Calculated properties

Within r²SCAN, the Ti-Ir-Hg-Al compound TiIrHgAl (#216) is found to have a density of electronic states g(E) within roughly 0.2 eV on either side of the Fermi level of 0.473 states/eV per atom and an average v<sub>F</sub> of 2.613 10⁵ m/s. Within r²SCAN with spin–orbit coupling, Y3Ag3TeS8 (R-3m) is found to have an undoped Seebeck coefficient α at 900 K (scattering rate ∝ DOS) of -418 uV/K. the Co-Cu compound CoCu<sub>2</sub> (#12) (in the IrCu<sub>2</sub> lattice) was studied in PBEsol+DMFT, where its maximum long-time d-shell magnetic moment in the paramagnetic phase equals 1.345 Bohr magnetons, its max. d-shell μ<sub>inst</sub> equals 1.747 Bohr magnetons and its quasi-particle mass in units of the bare band mass equals 4.396. Na2AuInI6 (R3) was studied in r²SCAN+rVV10, where its energy above the convex hull equals 55 meV per atom, its E<sub>coh</sub> equals 2.53 eV per atom, its ρ equals 5.17 g/cm3 and its formation energy with SOC equals -0.769 eV per atom. Within r²SCAN, Cs4K3RbTe4 (P-43m) is found to have an E<sub>form</sub> of -1.20 eV per atom. Within rev-vdW-DF2, zirconium titanium selenide (ZrTi<sub>2</sub>Se<sub>6</sub>) (#12) is found to have an E<sub>form</sub> of -1.20 eV per atom. the Ti-Ta-Cu compound Ti<sub>2</sub>TaCu<sub>6</sub> (#191) was studied in EAM (force field), where its lowest ω<sub>opt</sub>(Γ) (< 0 if imaginary) equals -46.87 cm⁻¹. Within r²SCAN, the Sc-Co-Al compound Sc<sub>3</sub>Co<sub>2</sub>Al (#123) is found to have a volume dependence of the magnetic moment, ∂ln m/∂ln V of 1.33 and a bulk modulus (K) of 91.9 GPa. Within r²SCAN, ruthenium osmium boride (RuOsB<sub>4</sub>) (#187) is found to have an E<sub>form</sub> of -0.26 eV per atom. ScAl<sub>3</sub>Si<sub>2</sub>O<sub>10</sub> (#34) was studied in r²SCAN+rVV10, where its directionally averaged hole effective mass (harmonic mean) equals 3.380 m_e. Within r²SCAN, strontium actinium hafnium oxide (SrAc<sub>2</sub>HfO<sub>6</sub>) (#146) is found to have an energy separation ΔE to the next valence band of 0.07 eV. Within r²SCAN, niobium dioxyfluoride (#38) is found to have an average Nb Bader charge of 2.97 e, an average O Bader charge of -1.12 e and an average F Bader charge of -0.73 e. the W-Cr-Mn compound W<sub>2</sub>CrMn (#225) was studied in PBEsol, where its density of electronic states g(E) within roughly 0.2 eV on either side of the Fermi level equals 0.841 states/eV per atom, its average v<sub>F</sub> equals 3.247 10⁵ m/s, its shear modulus (VRH average) equals 128.0 GPa, its VRH Young's modulus equals 337.5 GPa, its elastic tensor component C<sub>11</sub> equals 494.1 GPa and its elastic tensor component C<sub>12</sub> equals 217.0 GPa. Within r²SCAN+rVV10, potassium tetrabromozincate (#4) is found to have an elastic modulus c<sub>46</sub> of -0.8 GPa. lanthanum plutonium tantalum nitride (La<sub>2</sub>PuTaN<sub>5</sub>) (#36) was studied in r²SCAN, where its abs(m<sub>spin</sub>) on Pu (SOC) equals 3.41 Bohr magnetons and its net μ<sub>spin</sub> (SOC) equals 3.84 μB per formula unit. Within optB88-vdW, WOF<sub>3</sub> (#63) (under biaxial strain of +0.8% in the (100) plane) is found to have a density of electronic states g(E) within roughly 0.2 eV on either side of the Fermi level of 0.863 states/eV per atom, an E<sub>strained</sub> − E<sub>unstrained</sub> of 2.176 meV per atom and a half-trace of the in-plane stress tensor (compression negative) of 3.319 GPa.